Calculations on YF3 in Pm-3m, no. 221 with PBEsol yield a unit cell volume of 81.22 Å³ and a number of formula units Z of 1.
Calculations on MoSr2H6 in R-3m, no. 166 with HSE06 yield a unit cell volume (hexagonal axes) of 356.1 Å³ and a number of formula units Z of 3.
With PBEsol, we obtain for ZnHf2C in P63/mmc, no. 194 a cell volume of 127.6 Å³ and a number of formula units Z of 2.
Calculations on SnRu3CaGe in P-6m2, no. 187 with HSE06 (remark: doubtful) yield a unit cell volume of 111.5 Å³, a number of atoms in the cell of 6 and a volume per atom of 18.59 Å³.
Calculations on Mn3OF5 in C2/m with r²SCAN+U yield a cell volume V (Z = 4) of 438.8 Å³.
Calculations on SnAlY in P-6m2, no. 187 with HSE06 yield a conventional cell volume (3 atoms) of 71.07 Å³.
Calculations on Al8NiCuMo2 in P4/mmm, no. 123 with PET-MAD-S 1.6 (machine-learned potential) yield a volume of the unit cell of 206.1 Å³ and a number of atoms in the cell of 12.
With MACE-MPA-0 (machine-learned potential), we obtain for CuAgLa2 in Pmc21, no. 26 a unit cell volume (Z = 2) of 215.2 Å³.
With MACE-MPA-0+D3(BJ) (machine-learned potential), we obtain for Li2GeS3 in Cmc21, no. 36 a conventional cell volume (24 atoms) of 473.3 Å³.
With PBE+D3(BJ), we obtain for Mo2Sn2Se7Te in Pm, no. 6 a volume of the unit cell of 293.4 Å³, a number of formula units Z of 1 and a volume per atom of 24.45 Å³.
With LDA, we obtain for InF3 in Pm-3m a unit-cell volume (Z = 1) of 68.22 Å³.
Calculations on Cd3Mg3SeS5 in P31m, no. 157 with MACE-MPA-0 (machine-learned potential) yield a volume of the conventional unit cell (12 atoms) of 304.3 Å³.